DFT results

| crystal | space group | case | method | remark | result |
|---|---|---|---|---|---|
| Li5NBr2 | No. 71 | (010) surface, 14.9-Å-thick slab | MS1 | - | valence band maximum below the vacuum level 3.08 eV |
| RhRuO4 | P21/c | - | r2SCAN meta-GGA | - | theoretical band gap 0.00 eV |
| LiScRhSb | No. 216 | - | mBEEF | - | theoretical band gap 0.93 eV |
| Ba3Pd2In3 | No. 63 | - | r2SCAN meta-GGA | - | unscreened plasma frequency 2.74 eV; rms Fermi velocity ⟨v_F²⟩^(1/2) 3.66 ×10⁵ m/s; ρλ 25.7 ×10⁻¹⁶ Ω m²; plasma frequency along the direction where it is lowest 1.77 eV; largest intraband plasma frequency 3.79 eV; ρλ product along the best axis 14.1 ×10⁻¹⁶ Ω m² |
| ordered PtSe0.5S0.5 | No. 69 | ε_[100] = -2.25%, uniaxial | PET-OMAD-S (machine-learned potential) | - | min. optical phonon freq. at Γ (imag. as negative) 50.36 cm-1 |
| NiPt6Sb | Fmmm | - | r2SCAN meta-GGA | - | theoretical energy gap including spin-orbit interaction 0.00 eV |
| BaAl2O4 | P212121 | (001) surface, ending in Ba2O2 over Al2O3, from the bulk band edges | HSE06 hybrid DFT | - | conduction band minimum below the vacuum level 0.06 eV |
| β-Ga2O3 | - | O vacancy, 4i site at (0.16, 0, 0.61) | r²SCAN with HSE06 band edges | further charges may be stable | ZPL (h⁺ capture at q = 0) 2.63 eV; reorganisation energy λ for hole capture by a centre of charge 0 1.22 eV; mean phonon energy Eph for capture of a hole by the 0 charge state 44 meV; lower bound on the electron–phonon coupling strength (Huang–Rhys S) for hole capture at defect charge 0 27.7; classical barrier height Eb for nonradiative h⁺ capture at q = 0 0.41 eV; emission maximum assuming radiative hole capture by a center of charge 0 1.41 eV |
| NaLiCdO2 | No. 156 | +3% (11-20) biaxial strain | DFT-LDA | doubtful | ⟨ε∞⟩ 4.783; zero-frequency electronic refractive index (directional average) 2.187 |
| Zr5Sn3 | P63/mcm | (10-11) surface, ending in half a plane of Zr over Sn | r2SCAN meta-GGA | - | out-of-plane displacement of outer zirconium atoms (positive away from the slab centre) -0.68 Å |
| K5Br4I | C2/m | - | DD-PBE0 | - | theoretical band gap 6.55 eV |
| CaHfRh2 | No. 123 | - | r2SCAN meta-GGA | - | bulk modulus 113 GPa |
| Ca3AsCl3 | No. 221 | Ca vacancy, at the chemical potential limit most favorable to the defect | r²SCAN+rVV10 with HSE06 band edges | further charges may be stable | energy of formation for net charge -1 with the electron chemical potential at the VBM 3.04 eV; energy of formation for net charge -2 with the electron chemical potential at the VBM 4.54 eV |
| Sr3Lu2Fe2Nb2As2N6S | No. 71 | - | r2SCAN meta-GGA | - | volume 17.7 Å^3/atom |
| CaZrAu2Ga2 | No. 187 | - | r2SCAN meta-GGA | - | volume 20.2 Å^3/atom |
| Sr3In2Ga4 | No. 12 | - | r2SCAN meta-GGA | - | reflectivity (450 nm) 42 %; reflectivity (550 nm) 41 %; reflectivity (633 nm) 53 %; reflectivity (650 nm) 53 % |